Simulation summary

* orthorhombic Al2PtCu (Cmmm): vdW-DF-cx cell volume 110.5 Å³, number of atoms in the cell 8
* rhombohedral Zn3Be2Se3Te2 (R3m): r²SCAN cell volume (hexagonal axes, 30 atoms) 682.0 Å³
* tetragonal CrBa3O5 (I4/mcm): r2SCAN+U cell volume (Z = 4) 622.1 Å³
* trigonal Bi3Al2Ga (P3m1): r²SCAN cell volume 386.0 Å³, number of formula units Z 2, volume per atom 32.17 Å³
* rhombohedral GaInPSb (R3m): GGA-PBEsol cell volume (hexagonal axes) 324.8 Å³, number of atoms in the cell 12, volume per atom 27.07 Å³
* monoclinic Mo3S3SeTe2 (Cm): r2SCAN+D3(BJ) cell volume (18 atoms) 376.2 Å³
* trigonal NbSiC2 (P3m1): PET-OMAD-S (machine-learned potential) cell volume 194.9 Å³, number of formula units Z 4
* tetragonal NiNbTi2 (P4/mmm): r²SCAN cell volume (Z = 1) 61.32 Å³